Mg5VO6 (C2/m); r2SCAN; conventional cell volume (24 atoms) 226.4 Å³
MgBeC2N4 (C222); PBEsol; conventional cell volume (Z = 2) 185.0 Å³
AlGa2B3N3P3 (P-62m); r2SCAN+rVV10; conventional cell volume 181.2 Å³; number of atoms in the cell 12
Sc3CBi (Cmmm); r2SCAN; conventional cell volume (20 atoms) 390.4 Å³
V2O5 (I4/mmm); r2SCAN; conventional cell volume 212.3 Å³; number of atoms in the cell 14
Al4PSb3 (Pmm2); PBEsol; conventional cell volume 214.6 Å³; number of atoms in the cell 8
C13H9AlBCl6N (P-1); r2SCAN+rVV10; conventional cell volume 856.2 Å³; number of atoms in the cell 62
TiCrC2 (P4/mmm); PBE (remark: not the ground state); conventional cell volume (4 atoms) 37.55 Å³
Sr2LaTaO6 (R-3); SevenNet-l3i5 (machine-learned potential); conventional cell volume (hexagonal axes, Z = 3) 467.6 Å³
Cu8MnSn3Se4S8 (Cm); r2SCAN; conventional cell volume (Z = 2) 987.8 Å³
Ba2Ge (P42/mnm); PBE; conventional cell volume 307.8 Å³; number of atoms in the cell 6
Ga3AlPAs3 (Amm2); LDA; conventional cell volume 345.5 Å³; number of formula units Z 2; volume per atom 21.59 Å³
Mo5As4 (I4/m); PET-OMat-S (machine-learned potential); conventional cell volume (Z = 2) 308.8 Å³
Ca2Rh3In (R-3m); HSE06; conventional cell volume (hexagonal axes) 344.7 Å³; number of formula units Z 3; volume per atom 19.15 Å³
thorium diarsenide (I4/mmm); r2SCAN+rVV10; conventional cell volume 286.7 Å³; number of atoms in the cell 12
InAl4P3As2 (I-4m2); r2SCAN+SOC; conventional cell volume (20 atoms) 448.2 Å³
Sr2Ni3Si3P6 (R32); r2SCAN; conventional cell volume (hexagonal axes, 42 atoms) 766.5 Å³; volume per atom 18.25 Å³
Al4AsSb3 (Fmm2); r2SCAN; conventional cell volume (32 atoms) 887.7 Å³; volume per atom 27.74 Å³
titanium monoselenide (P63/mmc); MACE-MPA-0 (machine-learned potential); conventional cell volume (4 atoms) 69.12 Å³; volume per atom 17.28 Å³
SnGeTe4 (Cmc21); r2SCAN+rVV10; conventional cell volume 760.0 Å³; number of atoms in the cell 24; volume per atom 31.67 Å³
MgHg2ZnTe4 (P-4m2); PBEsol; conventional cell volume 259.5 Å³; number of formula units Z 1
TbCoSi2 (Cmcm); PBE; conventional cell volume 262.1 Å³; number of formula units Z 4; volume per atom 16.38 Å³
scandium diboride (I41/amd); r2SCAN; conventional cell volume 120.1 Å³; number of formula units Z 4; volume per atom 10.01 Å³
WMoN (P4/nmm); r2SCAN+SOC; conventional cell volume 71.66 Å³; number of atoms in the cell 6; volume per atom 11.94 Å³
Rb5NaAl3O3(BO3)3 (P1); r2SCAN; conventional cell volume (Z = 1) 380.4 Å³
monoclinic hafnium oxide (P21/c); PBE; conventional cell volume 142.0 Å³; number of atoms in the cell 12
Mg2SmNd (Fm-3m); PET-OMat-S (machine-learned potential); conventional cell volume (16 atoms) 463.1 Å³
Lu2Te5O13 (P-1); r2SCAN+rVV10; conventional cell volume (40 atoms) 586.0 Å³
gamma-Cu9In4; r2SCAN; conventional cell volume 752.0 Å³; number of formula units Z 4
titanium monosulfide (P-6m2); PBEsol; conventional cell volume (Z = 1) 28.64 Å³; volume per atom 14.32 Å³
AgBiSTe (R3m); PBEsol; conventional cell volume (hexagonal axes, 12 atoms) 294.1 Å³
TlPt3O4 (Fm-3m); r2SCAN; conventional cell volume (Z = 8) 908.8 Å³; volume per atom 14.20 Å³